P2-NaCoO2 (P63/mmc) was studied in r2SCAN+U, where its magnetic moment equals 0.00 μB/formula unit. Within DFT-r2SCAN, monoclinic RbLuBeF6 (P21/m, no. 11) is found to have a total magnetic moment of 0.00 μB/formula unit.